First-principles data

When Sr6ZrO8 (space group Fm-3m) (gap: HSE06) is calculated with the Bethe-Salpeter equation (on r²SCAN's bands), the Eb^BSE (lowest singlet exciton) is 0.781 eV, the first bright exciton energy above S1 is 40 meV, the E(first non-dark singlet) − E(S1) is 40 meV, the total oscillator strength f_tot of the first bright exciton is 2.10 per nm³, the f_osc (first bright exciton, optimal polarization) is 2.1 per nm³ and the ΔEST is 97.8 meV.